Calculated properties

Within r²SCAN+U, Mo$_3$YLiO$_8$ in P3m1 is found to have a largest atomic moment of 1.09 μB, a magnetisation of 0.00 T and a lead of parallel spins over the best other order of -48 meV per magnetic atom.
Within SevenNet-0 (machine-learned potential), TiNbCN in P3m1 is found to have a volume of 10.8 Å³ per atom.
Within DFT-PBE, CuNb in I4$_1$/amd is found to have a density of states within about 0.2 eV of the Fermi level of 1.105 states/eV per atom and a mean Fermi velocity of 2.842 10⁵ m/s.
Within DFT-r2SCAN, Ti6InGaN2 in Fm-3m is found to have a net moment of 0.00 μB per atom.
ThNaKP$_2$ in P$\bar{3}$m1 was studied in r²SCAN+rVV10, where its density equals 4.28 g/cm³ and its cohesive energy equals 4.04 eV/atom.
SmAuBi2 in No. 129 was studied in r²SCAN+rVV10, where its density equals 12.10 g/cm³, its energy above competing phases equals 55 meV/atom and its states at Fermi level equals 0.35 per eV per atom.
Within r²SCAN+rVV10, GeAs$_4$Te$_5$ in P3m1 is found to have a density of 6.08 g/cm³, an energy above competing phases of 60 meV/atom and a cohesive energy of 2.84 eV/atom.
Within DFT-PBE, Ca2Hf5O12 in P1 is found to have a volume of 12.8 Å³ per atom.
CuCsF$_4$ in P4/mmm was studied in DFT-PBE, where its largest atomic moment equals 0.66 μB, its magnetisation equals 0.00 T and its lead of parallel spins over the best other order equals -40 meV per magnetic atom.
In2AlSb3 in P3m1 was studied in DFT-PBEsol, where its elastic constant C44 equals 20.41 GPa, its Poisson's ratio (Hill average) equals 0.285, its Vickers hardness (empirical estimate) equals 3.496 GPa, its longitudinal speed of sound in a polycrystal equals 3.832 km/s, its transverse speed of sound in a polycrystal equals 2.100 km/s and its elastic Debye temperature equals 217.8 K.
Y2ZrO5 in P21/m was studied in DFT-r2SCAN, where its density equals 5.25 g/cm³ and its cohesive energy equals 7.34 eV/atom.
Within DFT (LDA), a sheet of BiSbSe$_3$ (bilayer, one layer rotated by 180°, Se directly above Se) is found to have an electron affinity of 5.32 eV.
La$_2$SSe$_2$ in P$\bar{6}$m2 ((10$\bar{1}$0) biaxial strain, ε = +2.4%) was studied in DFT-PBE, where its volume equals 35.9 Å³ per atom.
PdFeKF$_6$ in Pmmm was studied in r²SCAN linear response, Monte Carlo, where its Néel temperature by linear response equals 646 K.
Within DFT (LDA), delafossite copper indium oxide in R$\bar{3}$m (at 1.5 GPa) is found to have a lowest optical phonon at the zone centre (negative if imaginary) of 121.5 cm⁻¹.
Within DFT-PBE, HfBa$_3$S$_5$ in I4/mcm is found to have a net moment of 0.00 μB per atom.